DFT results

Crystal  Symmetry  Theory  Result
magnesium manganite (MgMn2O4)  #74  r²SCAN+U  mean Bader charge (Mg) 1.75 e; mean Bader charge (Mn) 1.76 e; mean Bader charge (O) -1.32 e
Sc4IrAl12  #229  r2SCAN  mean Bader charge (Sc) 1.37 e; mean Bader charge (Ir) -4.50 e; mean Bader charge (Al) -0.08 e
TlSn2Br6  #12  r²SCAN+rVV10  mean Bader charge (Tl) 0.72 e; mean Bader charge (Sn) 1.27 e; mean Bader charge (Br) -0.54 e
C14H14Cl2N2O4Zn  #15  r²SCAN+rVV10  mean Bader charge (N) -1.23 e; mean Bader charge (H) 0.27 e; mean Bader charge (Zn) 1.18 e; mean Bader charge (C) 0.27 e; mean Bader charge (O) -1.24 e; mean Bader charge (Cl) -0.69 e